First-principles data

[HSE06 hybrid DFT] Tb5CsS8 (C2/m) (remark: 4f levels left out): computed band gap = 2.98 eV
[r2SCAN meta-GGA] Ga5Au2Mg5 (C2/m): states at the Fermi level per eV per atom of its element (Au 5d) = 0.076, states at the Fermi level per eV per atom of its element (Ga 4s) = 0.066, states at the Fermi level per eV per atom of its element (Ga 4p) = 0.44
[HSE06 hybrid DFT] Zr3WN6 (Cmc21): computed band gap = 2.60 eV
[r2SCAN meta-GGA] Cs2Sr(CO3)2 (R-3m): electron mass (in the ab plane) = 0.70 m_e, electron mass (along c) = 3.5 m_e
[DFT-LDA] Cr4NbTi (F-43m): volume = 12.9 Å³/atom
[HSE06 hybrid DFT] LaB3O6 (P21/c): computed band gap = 6.93 eV
[r2SCAN meta-GGA] CuSrGe (P2_13), Au at the Cu position, 1 of 8 replaced (remark: doubtful: the average over energy may be far from the value at the Fermi level itself, and can even change the other way): density of states within about 0.4 eV of the Fermi level = 0.446 states/eV per atom
[r2SCAN meta-GGA] Ga5CuCo6 (Immm): plasma frequency = 2.92 eV, rms Fermi velocity = 3.16 ×10⁵ m/s, resistivity times mean free path = 19.7 ×10⁻¹⁶ Ω m², lowest plasma frequency = 2.33 eV, highest plasma frequency = 3.73 eV, resistivity times mean free path along best axis = 12.6 ×10⁻¹⁶ Ω m²
[GGA-PBEsol] Mg5Zr3 (I4/mmm): lowest optical phonon at the zone centre (negative if imaginary) = 105.3 cm⁻¹
[OFR2] tungsten diboride (Cmmm): density of states within about 0.4 eV of the Fermi level = 0.446 states/eV per atom
[GGA-PBEsol] Ba2Ag2O3 (C2/m) (remark: doubtful): hole mass (harmonic mean over directions) = 1.763 m_e
[r2SCAN+rVV10] IrBa2N (P4/mmm): mean Bader basin volume (Ba) = 35.9 Å³, mean Bader basin volume (Ir) = 36.3 Å³, mean Bader basin volume (N) = 12.0 Å³
[r2SCAN+rVV10] Ta0.93Lu0.07Ox glass (remark: a learned potential made the glass; this method failed its lab check; its conductivities tend to be low): Allen-Feldman thermal conductivity at 300 K = 0.670 W/(m K), thermal diffusivity at 300 K = 0.303 mm²/s
[r2SCAN meta-GGA] NiHfH3 (Cmcm): density = 10.45 g/cm³, energy above competing phases = -86 meV/atom, cohesive energy = 4.04 eV/atom, states at Fermi level = 0.22 per eV per atom
[r2SCAN meta-GGA] Cu2NaAsS4 (I-42m): mean electron effective mass = 0.61 m_e
[GGA-PBEsol] calcium diiodide (Pnma) (remark: doubtful): volume = 40.2 Å³/atom